DFT results

With GGA-PBEsol, we obtain for Hf2Ti5N7 (Immm, No. 71) a volume of the unit cell of 278.5 Å³ and a number of atoms in the cell of 28.
With DFT-LDA, we obtain for PbSb4Te7 (P-3m1, No. 164) a volume of the unit cell of 376.7 Å³ and a number of formula units Z of 1.
Calculations on Sc2SeS2 (Pm, No. 6) with vdW-DF2 yield a volume of the unit cell of 243.4 Å³ and a number of atoms in the cell of 10.
Calculations on TiSn3S6Te2 (P3m1, No. 156) with r2SCAN+D3(BJ) yield a volume of the unit cell of 290.8 Å³ and a number of atoms in the cell of 12.
With GGA-PBEsol, we obtain for Cr5C4N (Amm2, No. 38) a volume of the unit cell of 159.4 Å³ and a number of formula units Z of 2.
With GGA-PBEsol, we obtain for LiI (P63mc) a volume of the unit cell (4 atoms) of 128.7 Å³ and a volume per atom of 32.18 Å³.
Calculations on PdTiO4 (Cmmm, No. 65) with HSEsol yield a volume of the unit cell (Z = 2) of 121.4 Å³.
Calculations on In4NPAs2 (R3m) with PET-MAD-S 1.6 (machine-learned potential) yield a volume of the unit cell (hexagonal axes, Z = 3) of 581.4 Å³ and a volume per atom of 24.22 Å³.
With MACE-MPA-0 (machine-learned potential), we obtain for CuAu-ordered InGaSb2 a volume of the unit cell of 131.4 Å³ and a number of formula units Z of 1.
Calculations on MgB2Si2 (Pnnm, No. 58) with GGA-PBEsol yield a volume of the unit cell (10 atoms) of 135.7 Å³.
With GFN1-xTB (tight binding), we obtain for In2GaAs3 (P3m1, No. 156) a volume of the unit cell of 313.2 Å³ and a number of formula units Z of 2.
With r2SCAN+U, we obtain for Cs3NiO2(O2)2 (P-1) a volume of the unit cell (Z = 2) of 453.4 Å³ and a volume per atom of 22.67 Å³.
Calculations on Ca4MgS5 (Immm) with optB88-vdW yield a volume of the unit cell of 443.1 Å³ and a number of formula units Z of 2.
Calculations on Y4AuAsSe2 (P2/m, No. 10) with GGA-PBEsol yield a volume of the unit cell of 190.1 Å³ and a number of atoms in the cell of 8.
Calculations on CsRbCaF4 (I4mm, No. 107) with rSCAN yield a volume of the unit cell of 286.0 Å³ and a number of formula units Z of 2.
With PBEsol0+SOC, we obtain for PbHg2ZnS4 (I-42m, No. 121) a volume of the unit cell of 401.3 Å³, a number of formula units Z of 2 and a volume per atom of 25.08 Å³.